First-principles data

derived from G0W0 from HSE06 gives AlNb3O9 [C2/c, #15] a widening of HSE06's gap by G0W0 of 1.26 eV.